ZrO2 (Pca21), Nb on Zr's site
functional: HSE06
FWHM at 300 K of the luminescence from hole capture by a centre of charge 0: 0.65 eV

6H-SiC (P63mc), Al on Si's site, site 2a at 0 0 0
functional: HSE06
remark: further charges may be stable
emission bandwidth at 300 K for electron capture by a center of charge 0: 0.41 eV